{"compound": "Sc3SbSe2", "space_group": "C2/c", "method": "a learned potential, Reuss's bound at 300 K, on a structure that the potential relaxed and DFT didn't", "Reuss bulk modulus at 300 K from a machine-learning interatomic potential [GPa]": 80.1}
{"compound": "ScNiSi", "space_group": "Pnma", "method": "a learned potential, Reuss's bound at 300 K, on a structure that the potential relaxed and DFT didn't", "Reuss bulk modulus at 300 K from a machine-learning interatomic potential [GPa]": 134.3}